Computed values

formula	symmetry	method	result
Na2O3S2	P21/c, #14	DFT-r2SCAN	conduction-band effective mass along b 2.2 m0; effective mass of electrons at an angle of 9° to the crystallographic c axis 2.4 m0; me* (9° from a*) 7.5 m0
HoMoNa2O8P	Ibca, #73	DFT-r2SCAN	electron effective mass along a 2.6 m0; electron effective mass along [001] 4.1 m0; conduction-band effective mass along b 41 m0
Ca2N4Os	P21, #4	DFT-r2SCAN	conduction-band effective mass along b 0.68 m0; effective mass of electrons at an angle of 13° to the crystallographic c axis 0.85 m0; me* (13° from a*) 1.9 m0
AgLaO12P4	P21/c, #14	DFT-r2SCAN	me* (2° from [100]) 0.61 m0; conduction-band effective mass along b 0.67 m0; me* (2° from c*) 0.69 m0
LiMoO7P2	P21, #4	r²SCAN+U	conduction-band effective mass along b 2.2 m0; me* (9° from c*) 2.4 m0; me* (9° from [100]) 4.3 m0
F3V	I41/a, #88	r²SCAN+U	me* (∥ ab) 5.2 m0; electron effective mass along [001] 8.6 m0
Ag2Cs3H6K	P-3m1, #164	r²SCAN+rVV10	me* (∥ ab) 2.2 m0; electron effective mass along [001] 1.8 m0
BeSe2Zn	Cm, #8	DFT-r2SCAN	conduction-band effective mass along b 0.22 m0; me* (5° from c*) 0.24 m0; me* (5° from [100]) 0.41 m0